Computed values

[r2SCAN meta-GGA] Sc2PtAuSb2 in P-4m2: E_f = -0.95 eV per atom
[PBE+D3(BJ)] rhombohedral SbI3 in R-3, +0.5% biaxial strain in the (0001) plane: strain perpendicular to the (0001) plane = -0.312 %
[r2SCAN, of the electrons alone, at long wavelengths] double perovskite Cs2AgInBr6 in Fm-3m: refractive index anisotropy (Δn) = 0.000, refr. index = 2.035
[r2SCAN+U] Ag9FeO10 in C2/m: atomic volume = 13.0 Å3/atom